monoclinic NpInI<sub>6</sub> (C2, no. 5) by r²SCAN+rVV10 => computed minimum direct band gap 1.05 eV, computed band gap including spin-orbit coupling 0.71 eV
Gd3ReO7 (Cmcm) by r²SCAN => density ρ 8.79 g cm⁻³, energy above the convex hull of competing phases 30 meV per atom, E<sub>coh</sub> per atom 6.71 eV/atom
tetragonal RhWTi<sub>2</sub> (P4/mmm, no. 123) by PET-OMat-S (machine-learned potential) => wavenumber of the lowest-lying optical phonon at the Brillouin zone centre (negative if imaginary) 129.3 cm-1
orthorhombic Al<sub>4</sub>CaSe<sub>7</sub> (Pmn2<sub>1</sub>, no. 31) by r²SCAN+rVV10 => energy above the convex hull 60 meV per atom, E<sub>coh</sub> per atom 4.18 eV/atom, density ρ 3.62 g cm⁻³
Ag4BiF8 (R-3m) by r²SCAN => E<sub>form</sub> -1.51 eV/atom
orthorhombic Sn<sub>8</sub>AuCu (C222, no. 21) by HISS => cell volume per atom 24.3 A^3/atom
orthorhombic FeErO<sub>3</sub> by r²SCAN+U => F<sub>vib</sub>(50 K) 62 meV per atom, F<sub>vib</sub>(100 K) 60 meV per atom, F<sub>vib</sub>(200 K) 51 meV per atom, F<sub>vib</sub>(298 K) 34 meV per atom, F<sub>vib</sub>(600 K) -56 meV per atom, F<sub>vib</sub>(1000 K) -231 meV per atom
hexagonal Lu<sub>5</sub>Ge<sub>3</sub> (P6<sub>3</sub>/mcm, no. 193) by r²SCAN => ε<sub>2</sub> at 0.5 eV excluding the intraband (Drude) term 23, ε<sub>2</sub> at 0.75 eV excluding the intraband (Drude) term 18, ε<sub>2</sub> at 1 eV excluding the intraband (Drude) term 18, ε<sub>2</sub> at 1.25 eV excluding the intraband (Drude) term 17, ε<sub>2</sub> at 1.5 eV excluding the intraband (Drude) term 18, ε<sub>2</sub> at 2 eV excluding the intraband (Drude) term 21
Li2CrSnF6 (P1) by r²SCAN+U => mean net atomic charge of Li from Bader analysis 0.92 e, mean net atomic charge of Cr from Bader analysis 1.56 e, mean net atomic charge of Sn from Bader analysis 1.61 e, mean net atomic charge of F from Bader analysis -0.84 e
orthorhombic ZrSrF<sub>6</sub> (Cmme, no. 67), O<sub>F</sub>, defect at 8m (0, 0.08, 0.15), formation energy minimized over allowed chemical potentials by r²SCAN with HSE06 band edges => defect formation energy E^f for a mid-gap Fermi level 1.19 eV
cubic Ru<sub>8</sub>VHf<sub>3</sub>Ge<sub>4</sub> (Pm-3m, no. 221), double counting: fixed, bands: r2scan, kelvin: 600 by r²SCAN+DMFT at 600 K with a fixed double counting => spectral weight on magnetic ions normalised to the total at the poorer edge of the DMFT energy gap, assigned 0 if there is no gap or a broad band sets it 0.00 %
VCo7 (Fm-3m) by r²SCAN => elastic modulus c<sub>11</sub> 252 GPa, elastic modulus c<sub>12</sub> 143 GPa, elastic modulus c<sub>44</sub> 161 GPa